DFT results

Task: estimate the r2SCAN meta-GGA result for Rb<sub>3</sub>Ac<sub>3</sub>HfO<sub>8</sub> in R-3m, no. 166.
Answer: minimum Hf–O interatomic distance 2.15 angstrom, minimum Ac–O interatomic distance 2.48 angstrom and minimum Rb–O interatomic distance 2.97 angstrom

Task: estimate the r2SCAN+rVV10 result for the (10-14) surface of SrCaAu2As2 in P-6m2.
Answer: surface energy γ 0.91 J/m^2

Task: estimate the r2SCAN + spin-orbit coupling result for conduction-band electrons in Cd<sub>2</sub>Sn<sub>2</sub>AsP<sub>3</sub> in C2, no. 5 (remark: The undoped crystal's own electrons and holes change the coefficient by 10 μV/K or more up to 10¹⁸ per cm³ at 900 K, and the second set's often at heavier doping and lower temperature too. Those values hang on the gap, and on giving electrons and holes the same relaxation time. r2SCAN usually makes a gap too narrow. HSE06 gives these bands a gap of 0.99 eV).
Answer: S (900 K, doping 1e+18 cm⁻³) -281 μV K⁻¹ and S (900 K, doping 1e+19 cm⁻³) -142 μV K⁻¹

Q: What does r2SCAN+U give for MnTaO<sub>3</sub>F in P-1, no. 2?
A: The density of states effective mass for electrons is 4.8 mₑ, the effective density of states at the conduction band edge at 300 K is 2.6e+20 per cm³, the energy of the next same-spin conduction band above the lowest conduction band is 0.10 eV, the valence-band hole effective mass is 7.7 mₑ, the m<sub>dh</sub>* is 8.1 mₑ and the N<sub>V</sub> (300 K) is 5.8e+20 per cm³.

Task: estimate the r2SCAN + spin-orbit coupling result for conduction-band electrons in Cs<sub>2</sub>KYF<sub>6</sub> in Fm-3m, no. 225.
Answer: maximum PF/τ at 300 K 2.9 ×10¹⁰ W/(m K² s), maximum PF/τ at 600 K 8.0 ×10¹⁰ W/(m K² s) and maximum PF/τ at 900 K 14 ×10¹⁰ W/(m K² s)

Q: What does r2SCAN meta-GGA give for MoPt in Pmma, no. 51?
A: The DOS at E<sub>F</sub> is 0.69 per eV per atom.

Task: estimate the PBEsol+DMFT result for TiCo<sub>4</sub>Ge<sub>3</sub> in I4/mmm, no. 139 (under biaxial strain of +2.4% in the (001) plane).
Answer: largest persistent d-electron local moment in the paramagnet 0.365 μB, maximum equal-time d-shell moment 1.580 μB and quasiparticle mass renormalization 1.611

Task: estimate the r2SCAN meta-GGA result for IrSi<sub>3</sub>P<sub>2</sub> in P1, no. 1 (remark: signs depend on the cell's orientation).
Answer: piezo constant e11 -0.11 C m⁻², piezo constant e12 -0.10 C m⁻², piezo constant e13 -0.01 C m⁻², piezo constant e14 0.04 C m⁻², piezo constant e15 -0.02 C m⁻² and piezo constant e16 -0.01 C m⁻²

Q: What does r2SCAN shifted to the HSE06 gap give for Mg<sub>2</sub>CdS<sub>3</sub> in Fdd2, no. 43?
A: The refractive index n<sub>a</sub> at 589 nm is 2.15, the refractive index for 589 nm light polarised parallel to the b-axis is 2.15 and the refractive index along the c axis at 589 nm is 2.14.

Q: What does DFT (PBEsol) give for the IrPd<sub>5</sub>(11-20) surface in P-6m2, no. 187 (5.5 Å thick film)?
A: The work function φ is 5.12 eV.

Q: What does HSE06 hybrid DFT give for V<sub>P</sub> in Zn<sub>2</sub>Si<sub>2</sub>AsP<sub>3</sub> in C2, no. 5 (site multiplicity 2, Wyckoff letter b, coordinates 0, 0.74, 0.5)?
A: The (+/0) charge transition level above the VBM is 0.82 eV, the (+/0) charge transition level below the CBM is 1.08 eV, the (0/-) charge transition level above the VBM is 0.93 eV and the (0/-) charge transition level below the CBM is 0.97 eV.

Task: estimate the r2SCAN meta-GGA result for Ca<sub>3</sub>Rh<sub>2</sub>Ag in P4/mmm, no. 123.
Answer: imaginary part of the dielectric constant due to interband transitions at 3 eV 4.3 and imaginary part of the dielectric constant due to interband transitions at 5 eV 7.1